Compound & Symmetry & Case & Functional & Remark & Result \\
\hline
ZrGe (zirconium monogermanide) & Cmcm & - & MACE-MPA-0 (machine-learned potential) & - & atomic volume 18.8 Å³ per atom \\
cesium actinium lanthanum selenide Cs$_{2}$AcLaSe$_{4}$ & P2/m & - & r²SCAN+SOC & - & ΔH$_{f}$ -2.10 eV atom⁻¹ \\
β-gallium sesquioxide & C2/m & cobalt substituting for gallium (CoGa), Wyckoff site 4i, x = 0.34, y = 0, z = 0.19 & r²SCAN with HSE06 band edges & - & ZPL (e⁻ capture at q = +1) 2.77 eV; relaxation energy E$_{rel}$ (electron capture, initial charge +1) 0.64 eV; mean phonon energy ħω for electron capture at q = +1 78 meV; lower bound on the electron–phonon coupling strength (Huang–Rhys S) for electron capture at defect charge +1 8.2; classical nonradiative multiphonon (NMP) barrier for electron capture in charge state +1 1.75 eV; emission peak energy for radiative electron capture in charge state +1 2.12 eV \\
InS (indium(II) sulfide) & Pnnm & - & DFT-r2SCAN & - & rms atomic displacement of indium per Cartesian direction at 298 K 0.116 Å; rms atomic displacement of sulfur per Cartesian direction at 298 K 0.111 Å \\
Mg2SeS & Pmc21 & - & DFT-HSE06 & - & electron effective mass m* 0.24 m₀ \\
thallium tin sulfide Tl$_{2}$Sn$_{2}$S$_{5}$ & C2/c & temperature: 300 & Boltzmann equation in r²SCAN+rVV10 & - & average lattice thermal conductivity at 300 K (r2SCAN+rVV10) 0.71 W/m·K; κ$_{lat}$ along the lowest-conductivity axis (T = 300 K, BTE, r²SCAN) 0.55 W/m·K; lattice thermal conductivity anisotropy ratio κ$_{max}$/κ$_{min}$ at 300 K (BTE, r2SCAN) 1.59; mean phonon Γ/ω at 300 K (r2SCAN BTE) 3.52 %; ratio of coherence conductivity κ$_{c}$ to total lattice thermal conductivity κ$_{L}$ at 300 K (BTE with the r2SCAN functional) 20.06 % \\
intermetallic RhPt$_{5}$Sn$_{2}$ & Pbam & - & DFT-r2SCAN & - & real part ε$_{1}$ of the complex permittivity for 633 nm light 5.8; Im(ε) at 633 nm 46 \\
tetragonal CsAuCl3 perovskite & I4/mmm & holes & HSE06 with spin–orbit coupling & - & thermoelectric power at 600 K and a carrier density of 1e+18 cm⁻³ 588 uV/K; thermoelectric power at 600 K and a carrier density of 1e+19 cm⁻³ 391 uV/K; thermoelectric power at 600 K and a carrier density of 1e+20 cm⁻³ 204 uV/K; thermoelectric power at 600 K and a carrier density of 1e+21 cm⁻³ 62 uV/K \\
Ti4Cu2Ga5 & P2/m & - & DFT-r2SCAN & - & rigidity modulus 68.4 GPa; Young's modulus of elasticity 173 GPa; Poisson ratio 0.26; theoretical density 6.70 g/cm³; bulk modulus (K) 121 GPa \\
rubidium magnesium silver telluride RbMgAgTe$_{2}$ & I$\bar{4}$m2 & - & PBEsol+D3(BJ) & doubtful & reciprocal of the direction-averaged inverse hole effective mass 0.837 m₀ \\
BaAs2P & C2/m & - & DFT-r2SCAN & - & ΔH$_{f}$ -0.76 eV atom⁻¹ \\
nickel gold silver germanide Ni$_{3}$Au$_{2}$AgGe$_{2}$ & Amm2 & - & DFT-r2SCAN & - & ΔH$_{f}$ 0.05 eV atom⁻¹ \\
CuScOTe & P4/nmm & - & DFT-r2SCAN & - & compression modulus 89 GPa \\
TlErTe2 & R-3m & at 300 K & r²SCAN+rVV10 & - & κ$_{lat}$ (a axis) 1.4 W/m·K; lattice thermal conductivity along the b axis 1.4 W/m·K; κ$_{lat}$ (c axis) 1.2 W/m·K \\
LiICl2 & P63/mmc & at 1 GPa & N12-SX & - & strong optical absorption onset E$_{onset}$ at 10 μm⁻¹ 4.564 eV; reflectance (589 nm) 12.00 %; n(589 nm) 2.060; extinction coefficient at 589 nm 0.003; n(193 nm) 1.045; extinction coefficient at 193 nm 1.204 \\
a-La$_{2}$O$_{3}$ & - & boron at an interstitial site (B$_{i}$) & DFT-HSE06 & this method failed its lab check; a learned potential made the glass & standard deviation of the (+3/+1) trap level above E$_{V}$ among sites 0.13 eV \\
intermetallic Ir$_{2}$Ga$_{9}$ & Pc & - & DFT-r2SCAN & - & CIE 1976 lightness 80; CIE a* 1; b* value -2; chroma C* 2 \\
strontium calcium zinc silicide SrCa$_{2}$Zn$_{2}$Si$_{2}$ & R$\bar{3}$m & - & r²SCAN+rVV10 & - & rigidity modulus 28.5 GPa; Young's modulus of elasticity 69.5 GPa; Poisson ratio 0.22; theoretical density 3.23 g/cm³; bulk modulus (K) 38.7 GPa; universal anisotropy 2.3 \\
MgF$_{2}$(110) [P4$_{2}$/mnm]/BaZnOS(110) [Cmcm] & - & - & r²SCAN+rVV10 & - & work per unit area to separate the interface into two free surfaces 1.27 J/m2; minimum distance across the interface d$_{min}$ 2.03 Å; interface dipole potential 1.07 eV \\
intermetallic La$_{5}$Au & Cm & - & DFT-r2SCAN & - & net spin moment with SOC 0.22 μB per formula unit \\
GaSbO$_{4}$ (gallium antimonate) & Cmmm & temperature: 300 & Boltzmann equation in r²SCAN & - & isotropic average of the lattice thermal conductivity tensor at 300 K (Boltzmann transport, r2SCAN meta-GGA) 33.08 W/m·K; κ$_{lat}$ along the lowest-conductivity axis (T = 300 K, r²SCAN) 19.3 W/m·K; lattice thermal conductivity anisotropy ratio κ$_{max}$/κ$_{min}$ at 300 K (BTE, r2SCAN) 2.32; mean phonon Γ/ω at 300 K (r2SCAN BTE) 0.91 %; ratio of coherence conductivity κ$_{c}$ to total lattice thermal conductivity κ$_{L}$ at 300 K (BTE with the r2SCAN functional) 0.79 % \\
Sr2ZrSe4 & Pbam & - & r²SCAN+rVV10 shifted to the HSE06 gap & - & calculated onset energy in excess of the band gap E$_{g}$ 0.44 eV; photon energy at which the direct absorption coefficient reaches 10 μm⁻¹ 2.83 eV; absorption coefficient at 589 nm from direct transitions 1.3 per μm; ideal PCE at 0.5 μm absorber thickness (direct transitions only) 17.0 % \\
intermetallic Ti$_{2}$Ta$_{4}$W & P$\bar{1}$ & - & DFT-r2SCAN & - & width of the hyperbolic frequency range 0.00 eV; mean ε2 over 800–2500 nm (interband only, no Drude term) 55 \\
lanthanum palladium germanide La$_{2}$Pd$_{6}$Ge & R$\bar{3}$m & - & DFT-r2SCAN & - & unscreened plasma energy of the conduction electrons 3.79 eV; lowest unscreened intraband plasma energy over electric-field directions 3.22 eV; ħω of the lowest plasmon 10.76 eV; total solar absorptance of an opaque surface 47 %; visible light transmission (VLT) through a 10 nm film 25 %; width of the hyperbolic frequency range 0.00 eV \\